Simulation summary

When CsK2Sb in Fm-3m is calculated with r2SCAN+rVV10, the Cs RMS displacement per axis at 298 K is 0.214 Å, the K RMS displacement per axis at 298 K is 0.177 Å and the Sb RMS displacement per axis at 298 K is 0.139 Å.
We ran r2SCAN on trigonal Gd2O2Se in P-3m1 and found that its Gd RMS displacement per axis at 298 K is 0.065 Å, its O RMS displacement per axis at 298 K is 0.076 Å and its Se RMS displacement per axis at 298 K is 0.074 Å.